strontium samarium aluminum oxide (SrSmAlO₄) [#107], (110) facet; DFT (r2SCAN) (remark: 4f levels left out); surface ionisation energy: 5.76 eV
(010)-oriented Cs₂Ni(NO₃)₄ surface [#2], top layer a half-occupied layer of O, then a half-occupied layer of O, a half-occupied layer of O, N, a half-occupied layer of O and N, from the bulk band edges; hybrid DFT (HSE06); surface ionisation energy: 8.32 eV